First-principles data

formula, space group, theory, result
BKO6Si2, #19, r2SCAN meta-GGA, average atomic basin volume of potassium from Bader analysis 19.3 Å3; average atomic basin volume of silicon from Bader analysis 2.7 Å3; average atomic basin volume of boron from Bader analysis 1.1 Å3; average atomic basin volume of oxygen from Bader analysis 16.0 Å3
CoK2NpO6, #139, r²SCAN+U, average atomic basin volume of potassium from Bader analysis 18.1 Å3; average atomic basin volume of cobalt from Bader analysis 9.2 Å3; average atomic basin volume of neptunium from Bader analysis 13.9 Å3; average atomic basin volume of oxygen from Bader analysis 14.5 Å3
BaAl2Si2O8, C2/c, r2SCAN meta-GGA, average atomic basin volume of barium from Bader analysis 25.8 Å3; average atomic basin volume of aluminum from Bader analysis 3.5 Å3; average atomic basin volume of silicon from Bader analysis 2.8 Å3; average atomic basin volume of oxygen from Bader analysis 18.3 Å3
Ni2SiY, #62, r2SCAN meta-GGA, average atomic basin volume of yttrium from Bader analysis 14.3 Å3; average atomic basin volume of nickel from Bader analysis 15.2 Å3; average atomic basin volume of silicon from Bader analysis 15.5 Å3
BaBi2Sc2, #139, r²SCAN+rVV10, average atomic basin volume of barium from Bader analysis 31.0 Å3; average atomic basin volume of scandium from Bader analysis 15.7 Å3; average atomic basin volume of bismuth from Bader analysis 50.0 Å3
Fe2Pt, #141, r2SCAN meta-GGA, average atomic basin volume of iron from Bader analysis 10.8 Å3; average atomic basin volume of platinum from Bader analysis 18.5 Å3
MgNbNi6, #123, r2SCAN meta-GGA, average atomic basin volume of magnesium from Bader analysis 4.8 Å3; average atomic basin volume of niobium from Bader analysis 12.0 Å3; average atomic basin volume of nickel from Bader analysis 13.0 Å3
CRh3Y, #221, r2SCAN meta-GGA, average atomic basin volume of yttrium from Bader analysis 13.2 Å3; average atomic basin volume of rhodium from Bader analysis 16.9 Å3; average atomic basin volume of carbon from Bader analysis 7.7 Å3
CaF6Nb, #2, r2SCAN meta-GGA, average atomic basin volume of calcium from Bader analysis 12.0 Å3; average atomic basin volume of niobium from Bader analysis 10.6 Å3; average atomic basin volume of fluorine from Bader analysis 17.4 Å3
Ba2NiSr6, #225, r2SCAN meta-GGA, average atomic basin volume of barium from Bader analysis 53.2 Å3; average atomic basin volume of strontium from Bader analysis 50.4 Å3; average atomic basin volume of nickel from Bader analysis 58.4 Å3
S4SnTi, #10, r²SCAN+rVV10, average atomic basin volume of titanium from Bader analysis 8.9 Å3; average atomic basin volume of tin from Bader analysis 14.1 Å3; average atomic basin volume of sulfur from Bader analysis 26.4 Å3
BaCm2Si2S8, #9, r2SCAN meta-GGA, average atomic basin volume of barium from Bader analysis 27.1 Å3; mean Bader volume per curium atom 20.2 Å3; average atomic basin volume of silicon from Bader analysis 5.5 Å3; average atomic basin volume of sulfur from Bader analysis 30.2 Å3
B2BeRh5Sc2, #127, r2SCAN meta-GGA, average atomic basin volume of scandium from Bader analysis 9.5 Å3; average atomic basin volume of rhodium from Bader analysis 17.6 Å3; average atomic basin volume of beryllium from Bader analysis 3.4 Å3; average atomic basin volume of boron from Bader analysis 7.3 Å3
cubic CsSnI3, Pm-3m, r²SCAN+rVV10, average atomic basin volume of cesium from Bader analysis 46.1 Å3; average atomic basin volume of tin from Bader analysis 23.4 Å3; average atomic basin volume of iodine from Bader analysis 53.8 Å3
BiNi9S8Te, #123, r2SCAN meta-GGA, average atomic basin volume of bismuth from Bader analysis 21.4 Å3; average atomic basin volume of nickel from Bader analysis 10.8 Å3; average atomic basin volume of tellurium from Bader analysis 23.9 Å3; average atomic basin volume of sulfur from Bader analysis 18.0 Å3
yttrium chromate(V) (YCrO4), #98, r²SCAN+U, average atomic basin volume of yttrium from Bader analysis 12.0 Å3; average atomic basin volume of chromium from Bader analysis 7.6 Å3; average atomic basin volume of oxygen from Bader analysis 14.9 Å3
Ga2GeRh5, #55, r2SCAN meta-GGA, average atomic basin volume of rhodium from Bader analysis 15.5 Å3; average atomic basin volume of gallium from Bader analysis 10.8 Å3; average atomic basin volume of germanium from Bader analysis 11.4 Å3
AlZr3, #59, r2SCAN meta-GGA, average atomic basin volume of zirconium from Bader analysis 20.4 Å3; average atomic basin volume of aluminum from Bader analysis 23.8 Å3
NiSi3Y2, #191, r2SCAN meta-GGA, average atomic basin volume of yttrium from Bader analysis 15.4 Å3; average atomic basin volume of nickel from Bader analysis 18.1 Å3; average atomic basin volume of silicon from Bader analysis 20.6 Å3
BaZn(TeO3)Cl2, Pnma, r2SCAN meta-GGA, average atomic basin volume of barium from Bader analysis 24.6 Å3; average atomic basin volume of zinc from Bader analysis 11.2 Å3; average atomic basin volume of tellurium from Bader analysis 23.4 Å3; average atomic basin volume of chlorine from Bader analysis 31.8 Å3; average atomic basin volume of oxygen from Bader analysis 14.9 Å3
Ba3Np2O9V, #9, r²SCAN+U, average atomic basin volume of barium from Bader analysis 23.0 Å3; average atomic basin volume of neptunium from Bader analysis 15.1 Å3; average atomic basin volume of vanadium from Bader analysis 8.2 Å3; average atomic basin volume of oxygen from Bader analysis 13.8 Å3
ClRe3S4, #14, r2SCAN meta-GGA, average atomic basin volume of rhenium from Bader analysis 13.3 Å3; average atomic basin volume of sulfur from Bader analysis 26.2 Å3; average atomic basin volume of chlorine from Bader analysis 29.1 Å3
Li3S6TiY2, #12, r2SCAN meta-GGA, average atomic basin volume of lithium from Bader analysis 3.8 Å3; average atomic basin volume of yttrium from Bader analysis 13.9 Å3; average atomic basin volume of titanium from Bader analysis 10.2 Å3; average atomic basin volume of sulfur from Bader analysis 30.1 Å3
RaCu2O4, I41/a, r2SCAN meta-GGA, average atomic basin volume of radium from Bader analysis 26.1 Å3; average atomic basin volume of copper from Bader analysis 10.4 Å3; average atomic basin volume of oxygen from Bader analysis 12.6 Å3